Computed values

With r2SCAN, we obtain for VWSn (space group Cmcm, No. 63) a unit cell volume (Z = 4) of 220.3 Å³.